First-principles data

r2SCAN+U+rVV10 predicts that monoclinic FeMnTl2Cl6 (C2/m) has a minimum Fe–Cl interatomic distance of 2.42 angstrom, a minimum Mn–Cl interatomic distance of 2.49 angstrom and a minimum Tl–Cl interatomic distance of 3.24 angstrom. DFT-r2SCAN gives monoclinic AuPd8As2 (C2/m) a minimum Pd–As interatomic distance of 2.40 angstrom and a minimum Pd–Au interatomic distance of 2.70 angstrom. r2SCAN+rVV10 gives trigonal Au3FrS2 (P-3m1) a minimum Au–S interatomic distance of 2.33 angstrom and a minimum Fr–S interatomic distance of 3.79 angstrom. r2SCAN+rVV10 gives triclinic C20H26N4O6S2 (P-1) a minimum O–S interatomic distance of 1.52 angstrom. DFT-r2SCAN gives trigonal Sn2Pd4Ti3 (P-3m1) a minimum Pd–Sn interatomic distance of 2.71 angstrom and a minimum Ti–Pd interatomic distance of 2.72 angstrom. DFT-r2SCAN predicts that orthorhombic AlMg14CuO16 (Pmmm) has a minimum Al–O interatomic distance of 1.83 angstrom, a minimum Mg–O interatomic distance of 2.00 angstrom and a minimum Cu–O interatomic distance of 2.09 angstrom. DFT-r2SCAN gives monoclinic Cd2CuTeO6 (C2/m) a minimum Te–O interatomic distance of 1.90 angstrom, a minimum Cu–O interatomic distance of 1.96 angstrom and a minimum Cd–O interatomic distance of 2.14 angstrom. r2SCAN+U predicts that cubic Ni4MgCu3O12 (Im-3) has a minimum Cu–O interatomic distance of 1.84 angstrom, a minimum Ni–O interatomic distance of 1.91 angstrom and a minimum Mg–O interatomic distance of 2.50 angstrom. DFT-r2SCAN gives tetragonal Zn6NiCo (I4/mmm) a minimum Co–Zn interatomic distance of 2.49 angstrom, a minimum Ni–Zn interatomic distance of 2.49 angstrom and a distance between nearest zinc atoms of 2.62 angstrom. r2SCAN+rVV10 gives trigonal PbIBr (P3m1) a minimum Pb–Br interatomic distance of 3.05 angstrom and a minimum Pb–I interatomic distance of 3.22 angstrom. DFT-r2SCAN predicts that Mg4IrCu3 (P4/mmm) has a minimum Mg–Cu interatomic distance of 2.68 angstrom and a minimum Mg–Ir interatomic distance of 2.68 angstrom. DFT-r2SCAN predicts that cubic Al16Pt7Ti6 (Fm-3m) has a minimum Pt–Al interatomic distance of 2.48 angstrom and a minimum Ti–Al interatomic distance of 2.77 angstrom. r2SCAN+rVV10 gives monoclinic C10H8HgI2N2S2 (C2/c) a minimum H–C interatomic distance of 1.08 angstrom, a minimum N–C interatomic distance of 1.33 angstrom, a distance between nearest carbon atoms of 1.38 angstrom, a minimum C–S interatomic distance of 1.77 angstrom, a minimum N–Hg interatomic distance of 2.45 angstrom and a minimum Hg–I interatomic distance of 2.69 angstrom. r2SCAN+U gives trigonal V2CrRb3O8 (P-3m1) a minimum V–O interatomic distance of 1.66 angstrom, a minimum Cr–O interatomic distance of 2.00 angstrom and a minimum Rb–O interatomic distance of 2.74 angstrom. r2SCAN+U gives orthorhombic BiMn2O6P (Pnma) a minimum P–O interatomic distance of 1.53 angstrom, a minimum Mn–O interatomic distance of 2.08 angstrom and a minimum Bi–O interatomic distance of 2.19 angstrom. DFT-r2SCAN predicts that Y3Mg3CuAgAl (P-6) has a minimum Mg–Cu interatomic distance of 2.76 angstrom, a minimum Mg–Al interatomic distance of 2.93 angstrom, a minimum Mg–Ag interatomic distance of 2.95 angstrom and a minimum Y–Cu interatomic distance of 3.07 angstrom. DFT-r2SCAN predicts that monoclinic Pb9Rb4 (P2_1/m) has a distance between nearest lead atoms of 3.09 angstrom and a minimum Rb–Pb interatomic distance of 3.75 angstrom. DFT-r2SCAN predicts that orthorhombic SnNiLa (Pnma) has a minimum Ni–Sn interatomic distance of 2.61 angstrom and a minimum La–Ni interatomic distance of 2.97 angstrom. DFT-r2SCAN gives tetragonal Pd2NiMn (P4/mmm) a minimum Mn–Pd interatomic distance of 2.67 angstrom and a minimum Ni–Pd interatomic distance of 2.67 angstrom. r2SCAN+U gives quadruple perovskite CaCu3Mn4O12 (Im-3) a minimum Mn–O interatomic distance of 1.90 angstrom, a minimum Cu–O interatomic distance of 1.93 angstrom and a minimum Ca–O interatomic distance of 2.54 angstrom. DFT-r2SCAN predicts that tetragonal PtLaPO (P4/nmm) has a minimum La–O interatomic distance of 2.40 angstrom and a minimum Pt–P interatomic distance of 2.40 angstrom. DFT-r2SCAN predicts that hexagonal PtHoAs (P6_3/mmc) has a minimum Pt–As interatomic distance of 2.48 angstrom, a minimum Ho–Pt interatomic distance of 3.00 angstrom and a minimum Ho–As interatomic distance of 3.02 angstrom. DFT-r2SCAN gives rhombohedral Al6PdRhSr2 (R-3m) a minimum Rh–Al interatomic distance of 2.41 angstrom, a minimum Pd–Al interatomic distance of 2.53 angstrom and a minimum Sr–Al interatomic distance of 3.44 angstrom. r2SCAN+rVV10 gives trigonal Cd2Cs3GeBr9 (P-3m1) a minimum Cd–Br interatomic distance of 2.75 angstrom, a minimum Ge–Br interatomic distance of 2.75 angstrom and a minimum Cs–Br interatomic distance of 3.88 angstrom.